First-principles data

r2SCAN+rVV10 with HSE06 band edges predicts that CaNb2O4(100) on a Xe(100) substrate has a valence offset (film less substrate) of 4.76 eV and a conduction offset (film less substrate) of -0.113 eV.